Calculated properties

Q: What does GGA-PBE give for TaRu3 [Pm-3m]?
A: The cell volume V is 59.32 Å³ and the number of atoms in the cell is 4.

Q: What does r²SCAN give for ZnMoN2 [P6_3/mmc]?
A: The cell volume (Z = 2) is 78.15 Å³.

Task: estimate the r²SCAN result for TaFe3 [P4/mmm].
Answer: volume of the unit cell 51.24 Å³, number of atoms in the cell 4 and volume per atom 12.81 Å³

Task: estimate the PET-OMAD-S (machine-learned potential) result for Pb5Zr3Ti2O15 [Cm].
Answer: unit cell volume 679.6 Å³ and number of atoms in the cell 50